DFT results

InGa3Sb3As (Pmm2, #25) (-0.75% [100] uniaxial strain) was studied in DFT-r2SCAN, where its lowest optical phonon at the zone centre (negative if imaginary) equals 42.95 cm⁻¹.
Rb2Bi2S3F2 (C2/m, #12) was studied in r2SCAN+rVV10, where its field gradient Vzz (Rb) equals -3.43 ×10²¹ V/m², its field gradient's asymmetry (Rb) equals 0.12, its quadrupole coupling size (Rb) equals 11.1 MHz, its highest NQR line (Rb) equals 5.55 MHz, its field gradient Vzz (Bi) equals 28.2 ×10²¹ V/m² and its field gradient's asymmetry (Bi) equals 0.00.
Within DFT-r2SCAN, Sc8PtAg2 (C2/m, #12) is found to have a shear modulus of 36.5 GPa, a Young's modulus of 94.6 GPa, a Poisson ratio of 0.30, a density of 5.35 g/cm³, a hydrostatic bulk modulus of 76.6 GPa and a universal anisotropy index of 0.48.
N_Se in CdAl4As4Se (R3m, #160) (in the growth limit that most favours this defect) was studied in r2SCAN with HSE06 band edges, where its formation energy with Fermi level in mid gap equals 2.32 eV.
LaBe3P3 (Pnma) was studied in DFT-r2SCAN, where its states at the Fermi level per eV per atom of its element (La 5d) equals 0.041, its states at the Fermi level per eV per atom of its element (La 4f) equals 0.005 and its states at the Fermi level per eV per atom of its element (P 3p) equals 0.017.
RbNa4Cu3F12 (Im-3, #204) was studied in DFT-HSE06, where its calculated gap of one spin equals 5.74 eV.
Within PET-OMat-S (machine-learned potential), In4B3Sb3As4 (R3m, #160) is found to have a lowest optical phonon at the zone centre (negative if imaginary) of -39.29 cm⁻¹.
Within r2SCAN+U and HSE06, MgMn4O8 (Pc, #7) (remark: signs depend on the cell's orientation) is found to have a piezoelectric stress coefficient (e31) of 0.14 C/m², a piezoelectric stress coefficient (e32) of -0.11 C/m², a piezoelectric stress coefficient (e33) of -0.01 C/m² and a piezoelectric stress coefficient (e35) of 0.03 C/m².
Within r2SCAN+U, K2MnSn3O8 (R3m, #160) is found to have a formation energy of -1.9 eV/atom.
Within r2SCAN+rVV10, cubic TiN (100) grown on orthorhombic BaZnF4 (010) is found to have a shortest distance across of 2.22 Å and an interface dipole of 0.529 eV.
Within DFT-HSE06, CsCuF6 (R-3, #148) (remark: doubtful: the cell may not be fully relaxed) is found to have a mean electron effective mass of 3.62 m_e.
Within r2SCAN+D3(BJ)-ATM, C6H11NSe5 (P1, #1) is found to have a volume of 13 Å³/atom.